When ScVNi2Ge2 (P-4m2) is calculated with r2SCAN meta-GGA, the unit-cell volume (6 atoms) is 90.60 Å³ and the volume per atom is 15.10 Å³.

We ran DFT (PBEsol) on Tl$_2$GeF$_6$ (P-3m1) and found that its unit-cell volume (Z = 1) is 141.5 Å³.

When Mn$_2$Ru$_3$Pt$_2$Ni$_3$ intermetallic (P4/mmm) is calculated with PET-OMat-S (machine-learned potential), the unit-cell volume (Z = 1) is 132.8 Å³.

We ran r2SCAN meta-GGA on the lanthanum arsenide La$_2$As (I4/mmm) and found that its unit-cell volume (Z = 4) is 347.3 Å³.

We ran AM05 on BeAu$_2$SiTe$_4$ (I-42m) and found that its unit-cell volume (16 atoms) is 437.4 Å³.

When CeLaLi2S4 (P2/m, monoclinic) is calculated with r2SCAN meta-GGA, the unit-cell volume is 183.4 Å³ and the number of atoms in the cell is 8.

We ran r²SCAN+rVV10 on the cesium lithium oxide CsLiO$_2$ (Cmme) and found that its unit-cell volume is 245.6 Å³ and its number of formula units Z is 4.

We ran r2SCAN meta-GGA on Mn$_4$SiB$_4$ (Immm) and found that its unit-cell volume is 155.9 Å³ and its number of formula units Z is 2.